According to r2SCAN with spin–orbit coupling, Ti3Co2Pt [P4/mmm, tetragonal] has a theoretical maximum energy product of 29 kJ/m³ and a spin magnetisation of 0.38 T.